First-principles data

We ran r²SCAN on Th$_{2}$TaOs$_{5}$B$_{2}$O$_{2}$ in I4/mmm and found that its unit cell volume is 363.6 Å³, its number of atoms in the cell is 24 and its volume per atom is 15.15 Å³. When Zn9Ge8Ta2O30 in R3 is calculated with r²SCAN, the unit cell volume (hexagonal axes) is 1489 Å³, the number of formula units Z is 3 and the volume per atom is 10.13 Å³. When zinc-blende HgSe is calculated with GGA-PBE, the unit cell volume is 245.4 Å³, the number of atoms in the cell is 8 and the volume per atom is 30.67 Å³. When Sr$_{6}$Pb$_{2}$SO in Fm$\bar{3}$m is calculated with LDA, the unit cell volume (40 atoms) is 1181 Å³ and the volume per atom is 29.51 Å³. We ran r²SCAN on Ni$_{2}$Ge in P4/nmm and found that its unit cell volume (Z = 2) is 72.60 Å³ and its volume per atom is 12.10 Å³. We ran r²SCAN on CsAgCl$_{2}$ in P3$_{1}$21 and found that its unit cell volume is 438.1 Å³ and its number of formula units Z is 3. We ran MACE-MPA-0 (machine-learned potential) on InWO$_{4}$ in Cmmm (remark: doubtful: it relaxed to a cell whose proportions differ from the given one's by over 8%) and found that its unit cell volume (12 atoms) is 152.7 Å³ and its volume per atom is 12.73 Å³. When cubic ZnO$_{2}$ is calculated with PET-MAD-S 1.6 (machine-learned potential), the unit cell volume (Z = 4) is 116.0 Å³. We ran r²SCAN on Sc6Te5 in C2/m and found that its unit cell volume is 569.1 Å³ and its number of atoms in the cell is 22. When InBr in Cmcm is calculated with GGA-PBEsol, the unit cell volume (Z = 4) is 242.1 Å³. We ran GGA-PBEsol on Y$_{5}$SbBi$_{4}$ in I4/m and found that its unit cell volume (20 atoms) is 599.3 Å³ and its volume per atom is 29.96 Å³. We ran r²SCAN on PbSi3C2Ge2 in P3m1 and found that its unit cell volume is 133.5 Å³, its number of atoms in the cell is 8 and its volume per atom is 16.68 Å³. When Ti$_{2}$TaMoNi$_{2}$ in P4mm is calculated with HSE06, the unit cell volume (Z = 1) is 86.97 Å³ and the volume per atom is 14.50 Å³. We ran r²SCAN on Ba$_{4}$CaZnSe$_{2}$O$_{12}$ in R$\bar{3}$m and found that its unit cell volume (hexagonal axes) is 795.0 Å³ and its number of atoms in the cell is 60. When ordered In$_{0.6}$Ga$_{0.4}$ in C2/m is calculated with GGA-PBE, the unit cell volume is 238.7 Å³ and the number of atoms in the cell is 10. When SrAuZn$_{2}$Ge in Fmm2 is calculated with r²SCAN, the unit cell volume (Z = 4) is 409.9 Å³. We ran r²SCAN on Pb4Sn3Ge in P-43m and found that its unit cell volume is 295.4 Å³ and its number of formula units Z is 1. When CO2 in R32 is calculated with SevenNet-l3i5+D3(BJ) (machine-learned potential), the unit cell volume (hexagonal axes) is 248.9 Å³ and the number of atoms in the cell is 27. We ran r²SCAN on CuAu$_{5}$ in P4/mmm and found that its unit cell volume is 99.24 Å³ and its number of formula units Z is 1. When K2ScV3F12 in R-3m is calculated with r2SCAN+U, the unit cell volume (hexagonal axes, Z = 3) is 873.7 Å³ and the volume per atom is 16.18 Å³. When AlGa$_{3}$TiO$_{8}$ in Cm is calculated with GGA-PBEsol, the unit cell volume is 283.4 Å³ and the number of atoms in the cell is 26. When Sr$_{3}$IrO$_{5}$ in C2/c is calculated with r²SCAN, the unit cell volume is 1576 Å³, the number of atoms in the cell is 108 and the volume per atom is 14.59 Å³. When Cu2GaAlSe4 in I-4 is calculated with r²SCAN, the unit cell volume (16 atoms) is 347.4 Å³ and the volume per atom is 21.71 Å³. When BeAl2SiN4 in Pna21 is calculated with r²SCAN, the unit cell volume (32 atoms) is 299.2 Å³ and the volume per atom is 9.350 Å³. We ran r2SCAN+D4 on NbSeBr in R3m and found that its unit cell volume (hexagonal axes, 36 atoms) is 864.0 Å³. We ran r²SCAN on Y3NbN4 in Cmmm and found that its unit cell volume (Z = 2) is 213.0 Å³. When Bi$_{8}$Te$_{3}$ in R$\bar{3}$m is calculated with GGA-PBEsol, the unit cell volume (hexagonal axes) is 1122 Å³ and the number of formula units Z is 3. We ran HSE06 on Mg$_{4}$HgS$_{5}$ in R3m and found that its unit cell volume (hexagonal axes) is 700.2 Å³ and its number of formula units Z is 3. We ran r²SCAN on GaGe$_{2}$Bi in R3m and found that its unit cell volume (hexagonal axes, 12 atoms) is 328.9 Å³. We ran r2SCAN+rVV10 on Sr$_{2}$I$_{3}$ in P6$_{3}$mc and found that its unit cell volume (20 atoms) is 792.6 Å³. When ScGa$_{2}$ in P6/mmm is calculated with MACE-MPA-0 (machine-learned potential), the unit cell volume is 53.60 Å³ and the number of atoms in the cell is 3. We ran r²SCAN on Ca$_{3}$NiP$_{2}$ in Pnma and found that its unit cell volume is 513.8 Å³, its number of atoms in the cell is 24 and its volume per atom is 21.41 Å³.